At the LDA (VWN) level, vacancy-ordered double perovskite cesium hexachlorotellurate shows a computed direct gap E_g,dir of 2.750 eV.

At the r2SCAN level, Tl2Ga2AlSb5 (R3m) (remark: without LO-TO splitting) shows a highest phonon wavenumber at q = 0 (without LO–TO splitting) of 309 cm-1.